DFT results

Crystal  Space group  Functional  Poisson's ratio σ  Mass per unit volume [g cm⁻³]  K [GPa]
Y₂Ir₄GaSn₃  P4̄m2  r²SCAN  0.44  11.2  145
Mg₃AgIn₁₂  P4/mmm  r²SCAN  0.43  6.72  46.6